{"formula": "lithium copper bromide Li₄CuBr₅", "sg": "R3m", "xc": "DFT (r2SCAN)", "unit cell volume (hexagonal axes, Z = 3) [Å³]": 730.9, "volume per atom [Å³]": 24.36}
{"formula": "titanium monosilicide (TiSi)", "sg": "Cmmm", "xc": "DFT (r2SCAN)", "unit cell volume [Å³]": 57.58, "number of atoms in the cell": 4}
{"formula": "zirconium palladium germanide ZrPdGe", "sg": "P6₃mc", "xc": "DFT-PBEsol", "unit cell volume [Å³]": 103.7, "number of atoms in the cell": 6}
{"formula": "Sr₃CoC₃PN₂", "sg": "Pm", "xc": "SevenNet-l3i5 (machine-learned potential)", "unit cell volume [Å³]": 401.3, "number of atoms in the cell": 20}
{"formula": "ordered NiAl₁.₅In₀.₅", "sg": "Pn3̄m", "xc": "HISS", "unit cell volume (12 atoms) [Å³]": 191.7}
{"formula": "silver chloride Ag₃Cl₈", "sg": "C2/m", "xc": "r²SCAN+rVV10", "unit cell volume [Å³]": 541.4, "number of formula units Z": 2}
{"formula": "Al₃N₂As", "sg": "P3m1", "xc": "DFT-PBEsol", "unit cell volume [Å³]": 161.5, "number of atoms in the cell": 12, "volume per atom [Å³]": 13.46}
{"formula": "Lu₂CSe", "sg": "P6₃/mmc", "xc": "DFT (r2SCAN)", "unit cell volume [Å³]": 148.6, "number of atoms in the cell": 8, "volume per atom [Å³]": 18.57}
{"formula": "SnSi₂GeO₈", "sg": "Pm", "xc": "DFT-PBE", "unit cell volume [Å³]": 114.4, "number of formula units Z": 1, "volume per atom [Å³]": 9.529}
{"formula": "Nb-Au-Al compound Nb₂AuAl", "sg": "I4/mmm", "xc": "rSCAN", "unit cell volume [Å³]": 134.1, "number of atoms in the cell": 8, "volume per atom [Å³]": 16.76}
{"formula": "indium gallium aluminum nitride InGa₄AlN₆", "sg": "P3m1", "xc": "PET-MAD-S 1.6 (machine-learned potential)", "unit cell volume (12 atoms) [Å³]": 142.5, "volume per atom [Å³]": 11.87}
{"formula": "Cu-Al compound CuAl", "sg": "Pm3̄m", "xc": "N12", "unit cell volume (2 atoms) [Å³]": 25.45, "volume per atom [Å³]": 12.73}
{"formula": "Re-Al compound Re₃Al", "sg": "Pm3̄n", "xc": "DFT-PBEsol", "unit cell volume [Å³]": 115.4, "number of formula units Z": 2, "volume per atom [Å³]": 14.43}
{"formula": "Ba2EuPaO6", "sg": "P21/c", "xc": "DFT (r2SCAN)", "unit cell volume (Z = 2) [Å³]": 342.2, "volume per atom [Å³]": 17.11}
{"formula": "ZnHgGe₂O₆", "sg": "R3", "xc": "SevenNet-l3i5+D3(BJ) (machine-learned potential)", "unit cell volume (hexagonal axes) [Å³]": 313.3, "number of formula units Z": 3}
{"formula": "rubidium chloride (RbCl)", "sg": "Pm3̄m", "xc": "SevenNet-l3i5 (machine-learned potential)", "unit cell volume (2 atoms) [Å³]": 64.07}